First-principles data

| compound | space group | theory | conventional cell volume [Å³] | number of atoms in the cell |
|---|---|---|---|---|
| B11 ZrAg | #129 | DFT (PBEsol) | 77.50 | 4 |
| orthorhombic Y₄CBiSb | #63 | MACE-MPA-0 (machine-learned potential) | 732.2 | 28 |